Compound & Space group & Functional & Energy above the convex hull [meV/atom] & Cohesive energy [eV atom⁻¹] & Density ρ [g/cm³] & ΔE_f with SOC [eV atom⁻¹] \\
\hline
NH2TeF5 & P21, no. 4 & r²SCAN+rVV10 & 207 & 3.36 & 3.76 & -1.529 \\